DFT-r2SCAN run on Pt5SiTa [P4/mmm] (remark: with spin-orbit coupling) finished: energy above competing phases = 32 meV/atom
r2SCAN+rVV10 run on C3H9BF3P [P21/m] finished: hole mass (along c) = 0.84 m_e, hole mass (along b) = 12 m_e